Simulation summary

Zr2NbN3 [P-3m1, trigonal]
functional: PET-OMAD-S (machine-learned potential)
unit cell volume: 68.02 Å³
number of atoms in the cell: 6
volume per atom: 11.34 Å³

Y2C electride [R-3m, rhombohedral]
functional: r²SCAN+rVV10
conventional cell volume (hexagonal axes): 206.5 Å³
number of formula units Z: 3
volume per atom: 22.95 Å³

CoNi3 [P63/mmc]
functional: DFT (r2SCAN)
unit cell volume (8 atoms): 84.72 Å³

Nb5VNi2 [P-4m2, tetragonal]
functional: hybrid DFT (HSE06)
cell volume V: 124.3 Å³
number of atoms in the cell: 8
volume per atom: 15.54 Å³